Computed values

1. SnGe9 (101) [P2/c]: r2SCAN+rVV10 surface energy 1.19 J/m2
2. Rb2Ag(SCN)3 [P21/c], (010) surface, ending in Rb over N: r²SCAN surface energy 0.22 J/m2
3. Ga(NO2)(NO3)4 (110) [C2]: r2SCAN+rVV10 (remark: may be polar) surface energy 0.24 J/m2
4. ThFe4Al8 (111) [I4/mmm]: r²SCAN surface energy 1.76 J/m2
5. AuThN [P4/nmm], (001) surface: r²SCAN surface energy 0.64 J/m2
6. Pb15MnS48 (101) [P1]: r2SCAN+rVV10 surface energy 0.28 J/m2
7. NaYZn2Te4 (01-14) [P-3m1]: r2SCAN+rVV10 surface energy 0.45 J/m2
8. HfSnGeO6 [P42nm], (101) surface: r²SCAN surface energy 1.24 J/m2
9. LiSrP (10-10) [P63/mmc], terminated by Li (out of LiP) over P (out of LiP) and 2 Sr: r²SCAN surface energy 0.69 J/m2
10. IrAu2Zn5 (100) [I4/mmm], film 8.0 angstroms in thickness: r2SCAN+SOC (remark: doubtful: it includes the strain energy of another functional's geometry) surface energy 1.12 J/m2
11. KCr5S8 (20-1) [C2/m], terminated by a half layer of K over CrS: r²SCAN surface energy 0.38 J/m2
12. MnCo3Ga4 [P4/mmm], (111) surface: r²SCAN surface energy 1.56 J/m2
13. Ag3VO4 [I-42m], (101) surface: r²SCAN surface energy 0.45 J/m2
14. WFe5P3 (010) [Amm2]: r²SCAN surface energy 1.45 J/m2
15. Na4InGa3Bi2Sb14 (001) [Pm]: r2SCAN+rVV10 surface energy 0.48 J/m2
16. TiTa3Si2 (110) [Fmm2]: r²SCAN surface energy 2.55 J/m2
17. Si2TeS3 [C2], (10-1) surface: r²SCAN (remark: may be polar) surface energy 0.81 J/m2
18. Ti3GaN (011) [Cmcm]: r²SCAN surface energy 2.16 J/m2
19. Be(NO3)2 (101) [I-42d]: r2SCAN+rVV10 (remark: may be polar) surface energy 0.35 J/m2
20. ThCr2B6 (121) [Immm], terminated by 2 B over CrB: r²SCAN surface energy 2.29 J/m2
21. Hf6VAs2 (10-10) [P-62m], film 6.4 angstroms in thickness: HSE (remark: doubtful: it includes the strain energy of another functional's geometry) surface energy 1.60 J/m2
22. ZrTaCo2 [Pmmn], (001) surface, no spin: GGA-PBEsol surface energy 1.68 J/m2
23. SrAu2Cu (10-10) [R-3m], film 10.2 angstroms in thickness: HISS (remark: doubtful: it includes the strain energy of another functional's geometry) surface energy 0.88 J/m2
24. C8O4Se2 (112) [Pnnm]: r2SCAN+rVV10 surface energy 0.18 J/m2